{"compound": "Cs₂Sb₂SeTe₃", "space_group": "P1, No. 1", "method": "GGA-PBEsol", "unit cell volume (8 atoms) [Å³]": 348.3}
{"compound": "ZrTi₆SnSi₃", "space_group": "R3m, No. 160", "method": "GGA-PBEsol", "unit cell volume (hexagonal axes, 33 atoms) [Å³]": 537.1, "volume per atom [Å³]": 16.28}
{"compound": "Li₂CdPb", "space_group": "F4̄3m, No. 216", "method": "PET-OMat-S (machine-learned potential)", "unit cell volume [Å³]": 344.1, "number of atoms in the cell": 16}
{"compound": "W₂GaC", "space_group": "R3m, No. 160", "method": "GGA-PBEsol", "unit cell volume (hexagonal axes, Z = 3) [Å³]": 155.3}
{"compound": "BaSrHf₂O₆", "space_group": "P4/mmm, No. 123", "method": "MACE-MPA-0+D3(BJ) (machine-learned potential)", "unit cell volume [Å³]": 143.0, "number of atoms in the cell": 10, "volume per atom [Å³]": 14.30}
{"compound": "Cd6SSe5", "space_group": "P3m1", "method": "AM05", "unit cell volume (Z = 1) [Å³]": 331.3}
{"compound": "KIrS₂", "space_group": "P3̄m1, No. 164", "method": "SevenNet-0 (machine-learned potential)", "unit cell volume [Å³]": 84.87, "number of atoms in the cell": 4}
{"compound": "VWN₂", "space_group": "P6̄m2, No. 187", "method": "PET-MAD-S 1.6 (machine-learned potential)", "unit cell volume [Å³]": 37.61, "number of formula units Z": 1}